DFT results

Formula  Symmetry  Case  Theory  Result  experimental value
tetragonal SmZn₂Al₂  I4/mmm  -  r2SCAN meta-GGA  crystal density 5.98 g/cm^3; formation energy ΔE_cp relative to the most competing phases -51 meV per atom; total DOS at the Fermi energy 0.27 per eV per atom  -
petedunnite (CaZnSi₂O₆)  C2/c  -  r2SCAN meta-GGA  crystal density 3.85 g/cm^3; formation energy ΔE_cp relative to the most competing phases 10 meV per atom; cohesive energy 5.87 eV/atom  -
tetragonal RbAuCl₃  I4/mmm  -  r2SCAN+rVV10  crystal density 4.61 g/cm^3; formation energy ΔE_cp relative to the most competing phases 1 meV per atom; cohesive energy 2.97 eV/atom  -
trigonal Mg₂ZnP₂  P3̄m1  -  r2SCAN meta-GGA  crystal density 3.19 g/cm^3; formation energy ΔE_cp relative to the most competing phases 34 meV per atom; cohesive energy 2.95 eV/atom  -
triclinic Ba₃MoB₂O₉  P1  -  DFT (PBE)  crystal density 4.36 g/cm^3; formation energy ΔE_cp relative to the most competing phases 59 meV per atom; cohesive energy 6.14 eV/atom  -
triclinic SiOSeCl₆  P1̄  -  r2SCAN+D4  crystal density 2.25 g/cm^3  -
rhombohedral Li₃ZnGa₆  R3̄m  -  r2SCAN meta-GGA  crystal density 4.84 g/cm^3; cohesive energy 2.58 eV/atom; total DOS at the Fermi energy 0.03 per eV per atom  -
trigonal Nb₃TeI₇  P3m1  -  r2SCAN+rVV10  crystal density 6.07 g/cm^3; formation energy ΔE_cp relative to the most competing phases -39 meV per atom; cohesive energy 3.67 eV/atom  -
tetragonal ZrTiNi₂Sn₂  P4̄m2  -  DFT (PBEsol)  crystal density 7.683 g/cm^3; average distance from each atom to its closest neighbor 2.579 Å; average distance from Ti to its 4 nearest neighbors 2.562 Å; average distance from Zr to its 4 nearest neighbors 2.615 Å  -
hexagonal BaTc₃As₃  P6₃/m  -  r2SCAN+rVV10  crystal density 7.26 g/cm^3; formation energy ΔE_cp relative to the most competing phases -98 meV per atom; cohesive energy 5.12 eV/atom; total DOS at the Fermi energy 0.78 per eV per atom  -
monoclinic BaCaNb₄O₈  P2/c  no spin  r2SCAN meta-GGA  crystal density 5.97 g/cm^3; cohesive energy 6.63 eV/atom  -
Tl2C6S  R-3m  -  r2SCAN+rVV10  crystal density 5.33 g/cm^3; formation energy ΔE_cp relative to the most competing phases 34 meV per atom; cohesive energy 6.11 eV/atom; total DOS at the Fermi energy 0.02 per eV per atom  -
C3Cl6  Cm  -  r2SCAN+rVV10  crystal density 2.19 g/cm^3; formation energy ΔE_cp relative to the most competing phases 158 meV per atom; cohesive energy 3.55 eV/atom  -
ScAlCl6  R3  -  r2SCAN+rVV10  crystal density 2.49 g/cm^3; formation energy ΔE_cp relative to the most competing phases 11 meV per atom; cohesive energy 4.13 eV/atom  -
trigonal lithium calcium hexafluoroaluminate (LiCaAlF₆)  P3̄1c  -  r2SCAN+rVV10  crystal density 3.04 g/cm^3; formation energy ΔE_cp relative to the most competing phases -16 meV per atom; cohesive energy 5.33 eV/atom  density 2.94 g/cm³ (colquiriite, measured specific gravity)
monoclinic manganese(II) selenite (MnSeO₃)  C2/m  -  r2SCAN+U  crystal density 3.97 g/cm^3  -
NaRa2Pt2  R-3m  -  r2SCAN meta-GGA  crystal density 7.41 g/cm^3; formation energy ΔE_cp relative to the most competing phases 199 meV per atom; cohesive energy 3.48 eV/atom; total DOS at the Fermi energy 0.40 per eV per atom  -
cubic TbNi₂Sn  Fm3̄m  -  r2SCAN meta-GGA  crystal density 9.80 g/cm^3; formation energy ΔE_cp relative to the most competing phases 95 meV per atom; total DOS at the Fermi energy 0.74 per eV per atom  -
Cs2S2  Pbam  -  r2SCAN+rVV10  crystal density 4.07 g/cm^3; cohesive energy 3.09 eV/atom  Cs2S2 (Immm): density 3.83 g/cm³
monoclinic Na₃Gd₂Ir₂O₈  P2  -  r2SCAN meta-GGA  crystal density 7.42 g/cm^3; formation energy ΔE_cp relative to the most competing phases 127 meV per atom; cohesive energy 5.20 eV/atom  -
layered perovskite K₂MgF₄  -  -  r2SCAN+rVV10  crystal density 2.93 g/cm^3; formation energy ΔE_cp relative to the most competing phases -1 meV per atom; cohesive energy 4.47 eV/atom  density 2.88 g/cm³ (pycnometry)
orthorhombic La₂InGa₂  Cmmm  -  r2SCAN meta-GGA  crystal density 6.66 g/cm^3; formation energy ΔE_cp relative to the most competing phases 16 meV per atom; cohesive energy 3.92 eV/atom; total DOS at the Fermi energy 0.53 per eV per atom  -
YCoBC  P4/nmm  -  r2SCAN meta-GGA  crystal density 5.85 g/cm^3; cohesive energy 6.10 eV/atom; total DOS at the Fermi energy 0.52 per eV per atom  -
tetragonal KCuSn₄Te₅  I4̄  -  r2SCAN meta-GGA  crystal density 5.72 g/cm^3; formation energy ΔE_cp relative to the most competing phases 59 meV per atom; cohesive energy 2.99 eV/atom  -